First-principles data

orthorhombic BaGa2Se4 (No. 66) by r²SCAN+rVV10 => m*_DOS,e 0.37 m_e, m*_e along the lightest axis 0.35 m_e, maximum directional electron effective mass 0.41 m_e, energy separation to the next conduction band at the CBM 1.36 eV, hole density-of-states effective mass 2.42 m_e, effective hole mass m_h* along the direction of smallest mass 0.76 m_e
tetragonal KCdPS4 (No. 82) by r²SCAN+rVV10 => m*_DOS,e 0.67 m_e, m*_e along the lightest axis 0.54 m_e, maximum directional electron effective mass 0.76 m_e, energy separation to the next conduction band at the CBM 1.46 eV, hole density-of-states effective mass 0.88 m_e, effective hole mass m_h* along the direction of smallest mass 0.78 m_e
BiCl3 (Cmcm) by r²SCAN+D4 => m*_DOS,e 0.69 m_e, smallest splitting between the lowest and next conduction bands near the conduction band minimum 0.92 eV, m*_e along the lightest axis 0.35 m_e, maximum directional electron effective mass 1.93 m_e, energy separation to the next conduction band at the CBM 1.06 eV, hole density-of-states effective mass 9.22 m_e
monoclinic LiSb3O8 (No. 14) by DFT (r2SCAN) => m*_DOS,e 0.35 m_e, m*_e along the lightest axis 0.32 m_e, maximum directional electron effective mass 0.40 m_e, energy separation to the next conduction band at the CBM 1.99 eV, hole density-of-states effective mass 1.67 m_e, effective hole mass m_h* along the direction of smallest mass 1.57 m_e
tetragonal InBr (No. 141) by r²SCAN+rVV10 => m*_DOS,e 0.69 m_e, m*_e along the lightest axis 0.25 m_e, maximum directional electron effective mass 0.35 m_e, energy separation to the next conduction band at the CBM 1.32 eV, hole density-of-states effective mass 1.46 m_e, effective hole mass m_h* along the direction of smallest mass 0.26 m_e
alpha-HfNBr by r²SCAN+D4 => m*_DOS,e 1.41 m_e, smallest splitting between the lowest and next conduction bands near the conduction band minimum 1.07 eV, m*_e along the lightest axis 0.32 m_e, energy separation to the next conduction band at the CBM 1.16 eV, hole density-of-states effective mass 1.36 m_e, minimum splitting between the top two valence bands near the VBM 0.65 eV
demicheleite-(Cl) (BiSCl) (No. 62) by r²SCAN+rVV10 => m*_DOS,e 1.09 m_e, m*_e along the lightest axis 0.31 m_e, maximum directional electron effective mass 1.71 m_e, energy separation to the next conduction band at the CBM 0.49 eV, hole density-of-states effective mass 1.54 m_e, effective hole mass m_h* along the direction of smallest mass 0.55 m_e
tetragonal MnSb2O4 (No. 135) by DFT (r2SCAN) => m*_DOS,e 2.19 m_e, m*_e along the lightest axis 1.21 m_e, maximum directional electron effective mass 2.17 m_e, energy separation to the next conduction band at the CBM 0.05 eV, hole density-of-states effective mass 12.60 m_e, effective hole mass m_h* along the direction of smallest mass 1.72 m_e
AgZnGaTe3 (C2221) by r²SCAN+rVV10 => m*_DOS,e 0.10 m_e, m*_e along the lightest axis 0.10 m_e, maximum directional electron effective mass 0.11 m_e, energy separation to the next conduction band at the CBM 0.78 eV, hole density-of-states effective mass 0.82 m_e, effective hole mass m_h* along the direction of smallest mass 0.48 m_e
monoclinic BiI2Br (No. 12) by r²SCAN+D4 => m*_DOS,e 1.04 m_e, smallest splitting between the lowest and next conduction bands near the conduction band minimum 0.50 eV, m*_e along the lightest axis 0.17 m_e, maximum directional electron effective mass 2.83 m_e, energy separation to the next conduction band at the CBM 0.65 eV, hole density-of-states effective mass 3.39 m_e
Sr2BiNbO6 (P21/c) by DFT (r2SCAN) => m*_DOS,e 0.59 m_e, m*_e along the lightest axis 0.46 m_e, maximum directional electron effective mass 0.86 m_e, energy separation to the next conduction band at the CBM 0.17 eV, hole density-of-states effective mass 1.04 m_e, effective hole mass m_h* along the direction of smallest mass 0.44 m_e
tetragonal FeAuSe2 (No. 122) by DFT (r2SCAN) => m*_DOS,e 1.80 m_e, m*_e along the lightest axis 0.95 m_e, maximum directional electron effective mass 5.38 m_e, energy separation to the next conduction band at the CBM 0.64 eV, hole density-of-states effective mass 1.65 m_e, effective hole mass m_h* along the direction of smallest mass 0.61 m_e
monoclinic LaPS (No. 11) by r²SCAN+rVV10 => m*_DOS,e 0.36 m_e, m*_e along the lightest axis 0.35 m_e, maximum directional electron effective mass 0.40 m_e, energy separation to the next conduction band at the CBM 1.04 eV, hole density-of-states effective mass 2.61 m_e, effective hole mass m_h* along the direction of smallest mass 1.59 m_e
KInCl2 (Cmcm) by r²SCAN+rVV10 => m*_DOS,e 1.39 m_e, m*_e along the lightest axis 0.21 m_e, energy separation to the next conduction band at the CBM 1.12 eV, hole density-of-states effective mass 0.92 m_e, effective hole mass m_h* along the direction of smallest mass 0.20 m_e, energy separation to the next band at the valence band maximum 1.07 eV
BiRhS (P213) by r²SCAN+D4 => m*_DOS,e 3.067 m_e, m*_e along the lightest axis 0.926 m_e, maximum directional electron effective mass 0.926 m_e, energy separation to the next conduction band at the CBM 0.03 eV, hole density-of-states effective mass 2.199 m_e, effective hole mass m_h* along the direction of smallest mass 0.43 m_e
tetragonal CaPbS2 (No. 141) by DFT (r2SCAN) => m*_DOS,e 0.89 m_e, m*_e along the lightest axis 0.20 m_e, maximum directional electron effective mass 1.15 m_e, energy separation to the next conduction band at the CBM 0.00 eV, hole density-of-states effective mass 1.72 m_e, effective hole mass m_h* along the direction of smallest mass 0.19 m_e
Cs2BiInBr6 (I4/m) by r²SCAN+rVV10 => m*_DOS,e 0.46 m_e, m*_e along the lightest axis 0.08 m_e, maximum directional electron effective mass 1.22 m_e, energy separation to the next conduction band at the CBM 0.24 eV, hole density-of-states effective mass 0.12 m_e, effective hole mass m_h* along the direction of smallest mass 0.10 m_e
TlSbS2 (R3) by r²SCAN+rVV10 => m*_DOS,e 0.62 m_e, m*_e along the lightest axis 0.51 m_e, maximum directional electron effective mass 0.57 m_e, energy separation to the next conduction band at the CBM 0.14 eV, hole density-of-states effective mass 0.62 m_e, effective hole mass m_h* along the direction of smallest mass 0.57 m_e
monoclinic SnSe (No. 12) by DFT (r2SCAN) => m*_DOS,e 0.43 m_e, m*_e along the lightest axis 0.09 m_e, maximum directional electron effective mass 1.32 m_e, energy separation to the next conduction band at the CBM 2.15 eV, hole density-of-states effective mass 0.51 m_e, effective hole mass m_h* along the direction of smallest mass 0.22 m_e [expt.: SnSe (orthorhombic, distorted NaCl, Pnma): hole mass 0.15 m_e]
cubic K3TlF4 (No. 221) by a calculation of effective masses (r²SCAN on HSE06's structure, without spin-orbit coupling) => m*_DOS,e 2.04 m_e, energy separation to the next conduction band at the CBM 1.57 eV, energy separation to the next band at the valence band maximum 2.71 eV, smallest splitting between the lowest and next conduction bands near the conduction band minimum 1.09 eV, minimum splitting between the top two valence bands near the VBM 2.61 eV
monoclinic Mn2ZnAs2 (No. 10) by DFT (r2SCAN) => m*_DOS,e 1.26 m_e, m*_e along the lightest axis 0.25 m_e, maximum directional electron effective mass 28.92 m_e, energy separation to the next conduction band at the CBM 0.04 eV, hole density-of-states effective mass 1.12 m_e, effective hole mass m_h* along the direction of smallest mass 0.20 m_e
triclinic HgPSe2S (No. 2) by DFT (r2SCAN) => m*_DOS,e 0.56 m_e, m*_e along the lightest axis 0.22 m_e, maximum directional electron effective mass 1.56 m_e, energy separation to the next conduction band at the CBM 0.58 eV, hole density-of-states effective mass 2.11 m_e, effective hole mass m_h* along the direction of smallest mass 0.52 m_e
trigonal Tl2SeO3 (No. 147) by r²SCAN+rVV10 => m*_DOS,e 2.53 m_e, m*_e along the lightest axis 0.59 m_e, maximum directional electron effective mass 0.95 m_e, energy separation to the next conduction band at the CBM 0.76 eV, hole density-of-states effective mass 0.96 m_e, effective hole mass m_h* along the direction of smallest mass 0.33 m_e
tetragonal PbLa2Se4 (No. 122) by r²SCAN+rVV10 => m*_DOS,e 0.82 m_e, m*_e along the lightest axis 0.30 m_e, maximum directional electron effective mass 0.77 m_e, energy separation to the next conduction band at the CBM 0.61 eV, hole density-of-states effective mass 6.02 m_e, effective hole mass m_h* along the direction of smallest mass 1.16 m_e